Within r2SCAN meta-GGA, AgZn5Al4 [C2/m] is found to have a ρλ figure of merit along the worst transport axis of 10.0 ×10⁻¹⁶ Ω m².
NaVO2(IO3)2·H2O [P21] was studied in r²SCAN+rVV10, where its sodium electric field gradient (V_zz) equals 0.31 ×10²¹ V/m², its η of the EFG at Na equals 0.69, its Na quadrupolar coupling magnitude equals 0.770 MHz, its highest nuclear quadrupole resonance frequency of sodium equals 0.414 MHz, its vanadium electric field gradient (V_zz) equals 4.63 ×10²¹ V/m² and its η of the EFG at V equals 0.70.
RbNa3(NO3)4 [R32] was studied in r²SCAN shifted to the HSE06 gap, where its long-wavelength index of refraction equals 1.54, its optical dielectric constant equals 2.36, its refractive index n (λ = 589 nm) equals 1.55, its optical birefringence (λ → ∞) equals 0.262, its birefringence (λ = 589 nm) equals 0.281 and its Abbe's number equals 41.
the La-Sc-Mg compound LaSc2Mg [P4mm] was studied in r2SCAN meta-GGA (remark: metallic, and in good metals electrons carry most of the heat), where its B/G ratio equals 1.77, its P-wave velocity V_P equals 4.46 km/s, its transverse speed of sound equals 2.53 km/s, its mean sound speed equals 2.82 km/s, its characteristic Debye temperature Θ equals 277 K and its theoretical minimum κ_L equals 0.58 W/(m·K).